DFT results

| Compound | Symmetry | Method | Remark | Result |
|---|---|---|---|---|
| 2H-WS2 | - | rev-vdW-DF2 | - | unit cell volume (6 atoms) 108.4 Å³ |
| Zn2P2Se6 | R-3 | r²SCAN+D4 | - | unit cell volume (hexagonal axes, Z = 3) 688.2 Å³; volume per atom 22.94 Å³ |
| Rh6EuSb4 | P-6m2 | DFT (r2SCAN) | - | unit cell volume 201.2 Å³; number of atoms in the cell 11; volume per atom 18.29 Å³ |
| Na5Cl3Br2 | Immm | PET-OMat-S (machine-learned potential) | - | unit cell volume 497.7 Å³; number of formula units Z 2 |
| GaIn2As2Sb | P3m1 | DFT-LDA | - | unit cell volume (6 atoms) 168.5 Å³ |
| BaCuSF | P4/nmm | r²SCANh | - | unit cell volume (8 atoms) 151.8 Å³ |
| WC-type WN | - | DFT (r2SCAN) | - | unit cell volume (2 atoms) 20.37 Å³ |
| SiB3 | P2/m | DFT (r2SCAN) | - | unit cell volume (16 atoms) 162.9 Å³; volume per atom 10.18 Å³ |
| PtCo4Ti | F-43m | DFT (r2SCAN) | doubtful | unit cell volume (24 atoms) 296.0 Å³; volume per atom 12.34 Å³ |
| IrRuLu2 | Fm-3m | MACE-MPA-0 (machine-learned potential) | - | unit cell volume 296.0 Å³; number of atoms in the cell 16; volume per atom 18.50 Å³ |
| delafossite PdCoO2 | R-3m | DFT (PBE) | - | unit cell volume (hexagonal axes, Z = 3) 126.4 Å³ |
| Cu3PAs | Cmme | PET-MAD-S 1.6 (machine-learned potential) | - | unit cell volume (20 atoms) 323.9 Å³ |